Simulation summary

Im-3m W(110) on Fd-3m Bi2Sn2O7(110) | r²SCAN+rVV10 with HSE06 band edges (remark: this method failed a lab check: a barrier's change between two metals on one substrate) | EF − Ev at the interface 2.71 eV
epitaxial HfO2 on Si(001), with 2 added O atoms | r²SCAN with dielectric-dependent hybrid r²SCAN band edges (remark: this method failed its lab check) | hole tunneling barrier 4.22 eV | IPE threshold 2.14 eV